Compound  Symmetry  Method  Remark  Result
CaMg2H6  P4/mmm  PBE0  -  unit-cell volume (9 atoms) 105.9 Å³; volume per atom 11.77 Å³
Sr3Ca12Al  P4/mmm  DFT-r2SCAN  -  unit-cell volume (16 atoms) 678.7 Å³
LiBa2PtO6  P4/mmm  DFT-r2SCAN  -  unit-cell volume (10 atoms) 133.4 Å³
RbPtH2Cl8  P-1  r2SCAN+rVV10  -  unit-cell volume 284.0 Å³; number of atoms in the cell 12
KGeTe3  P-1  DFT-PBEsol  -  unit-cell volume 345.7 Å³; number of formula units Z 2
SiIBr  Pnma  r2SCAN+D4  -  unit-cell volume (12 atoms) 418.8 Å³
WAl3  Pmm2  EAM (force field)  doubtful: it relaxed to a cell whose proportions differ from the given one's by over 8%  unit-cell volume (4 atoms) 69.03 Å³
Sr2CaWO6  P2_1/c  DFT-r2SCAN  -  unit-cell volume 277.2 Å³; number of formula units Z 2